DFT results

- manganese(II) hydride (MnH2) [I4/mmm], pressurized to 10 GPa: MS-B86bl (remark: not the ground state) density of states within about 0.4 eV of the Fermi energy 0.401 states/eV per atom, largest on-site spin moment 2.555 μ_B
- TiAlN2 [I-42d]: r2SCAN density of states within about 0.4 eV of the Fermi energy 0.515 states/eV per atom
- Ta4NbMo3 intermetallic [Pmmm], neutral O interstitial (O_i), 32 atoms/cell: HSE12 density of states within about 0.4 eV of the Fermi energy 0.604 states/eV per atom
- UFeGa5 intermetallic [P4/mmm]: LDA density of states within about 0.4 eV of the Fermi energy 0.987 states/eV per atom, largest on-site spin moment 1.242 μ_B
- Sc8Zr2ZnHg intermetallic [I4/mmm]: mBEEF density of states within about 0.4 eV of the Fermi energy 1.263 states/eV per atom
- Ba2ZrCrO6 (barium zirconium chromium oxide) [I4/mmm]: r2SCAN density of states within about 0.4 eV of the Fermi energy 0.323 states/eV per atom, degree of spin polarisation around EF 99.91 %, largest on-site spin moment 1.884 μ_B
- Ce2PdPt5Al4 intermetallic [Cmmm], fixed Ca2PdPt5Al4 cell: HSEsol (remark: doubtful) density of states within about 0.4 eV of the Fermi energy 0.356 states/eV per atom
- Zr2PdAl3 intermetallic [R-3m], substitutional Nb on the Zr site (NbZr), 1 out of 8: r2SCAN density of states within about 0.4 eV of the Fermi energy 0.785 states/eV per atom
- Sr2Rh3PdGe4 (strontium rhodium palladium germanide) [P-4m2], neutral interstitial Ge (Ge_i), 30 atoms/cell: PBEsol density of states within about 0.4 eV of the Fermi energy 0.519 states/eV per atom
- Co5PdAl6 [Cmmm], +0.5% uniaxial strain along [010]: r2SCAN density of states within about 0.4 eV of the Fermi energy 0.382 states/eV per atom, degree of spin polarisation around EF 38.39 %, largest on-site spin moment 0.709 μ_B
- Nb3Cd2 intermetallic [Fmmm]: PBEsol density of states within about 0.4 eV of the Fermi energy 0.645 states/eV per atom
- TaW3Mo2N6 (tantalum tungsten molybdenum nitride) [P3m1], substitutional Cr on the Mo site (CrMo) (site 1 of 2), with 25% chromium: PBEsol density of states within about 0.4 eV of the Fermi energy 0.637 states/eV per atom, degree of spin polarisation around EF 3.63 %, total spin magnetic moment of the cell 1.936 μ_B